Calculated properties

According to r2SCAN, Ta2Nb3Ru in Cmmm has an interband ε2 (3 eV) of 20 and an interband ε2 (5 eV) of 16.

According to r2SCAN, Mn<sub>2</sub>Ni<sub>4</sub>Zn<sub>3</sub> in P-3m1 has an interband ε2 (0.5 eV) of 35, an interband ε2 (0.75 eV) of 23, an interband ε2 (1 eV) of 17, an interband ε2 (1.25 eV) of 15, an interband ε2 (1.5 eV) of 16 and an interband ε2 (2 eV) of 16.

According to r2SCAN, AlHfTiZn in P4mm has an interband ε2 (3 eV) of 13 and an interband ε2 (5 eV) of 8.5.

According to r2SCAN, MnPt<sub>2</sub>Ti in P4/mmm has an interband ε2 (0.5 eV) of 20, an interband ε2 (0.75 eV) of 18, an interband ε2 (1 eV) of 18, an interband ε2 (1.25 eV) of 21, an interband ε2 (1.5 eV) of 29 and an interband ε2 (2 eV) of 40.